Computed values

Compound, Space group, Theory, Result
Ba2 Bi1 H2 Mg2 Sb1, P21/m, DFT-r2SCAN, cell volume V 419.5 Å³; number of atoms in the cell 16
Bi1 K1 Sr1, P63/mmc, WC, unit cell volume (6 atoms) 217.4 Å³